Calculated properties

Hf2Sn3S10 (space group P-3m1) by HSE06+D3(BJ) -> unit cell volume 323.2 Å³, number of atoms in the cell 15
CuPt2ScO6 (space group P-1) by DFT-r2SCAN -> unit cell volume 225.8 Å³, number of atoms in the cell 20
CaCN2 (space group R-3m) by PET-OMAD-S (machine-learned potential) -> unit cell volume (hexagonal axes, Z = 3) 171.2 Å³
SrTiIrGa (space group F-43m) by vdW-DF3-opt1 -> unit cell volume (Z = 4) 282.1 Å³
Rb2CuAuC4 (space group P4/mmm) by BEEF-vdW -> unit cell volume (Z = 1) 216.5 Å³, volume per atom 27.06 Å³
Nb3Ta2Mo4 (space group P-3m1) by rev-vdW-DF2 -> unit cell volume 150.2 Å³, number of atoms in the cell 9
KMnH3 (space group Pm-3m) by PET-OMat-S (machine-learned potential) -> unit cell volume 59.85 Å³, number of formula units Z 1
Ba2YCr3O8 (space group P4/mmm) by r2SCAN+U -> unit cell volume 176.8 Å³, number of formula units Z 1
ZrTiN2 (space group P4/mmm) by DFT-PBEsol -> unit cell volume 43.09 Å³, number of formula units Z 1
KCr2SnO8 (space group P1) by r2SCAN+U -> unit cell volume 182.3 Å³, number of formula units Z 1, volume per atom 15.19 Å³
Cu2PbSiSe4 (space group I-4) by PET-OMat-S+D3(BJ) (machine-learned potential) -> unit cell volume (Z = 2) 387.1 Å³
CaThV2O8 (space group I-4m2) by DFT-r2SCAN -> unit cell volume (24 atoms) 340.6 Å³